Computed values

Task: estimate the r2SCAN+rVV10 result for copper(I) tetracyanoborate [P-43m].
Answer: self-trapped hole level depth 0.85 eV and STH binding energy 0.31 eV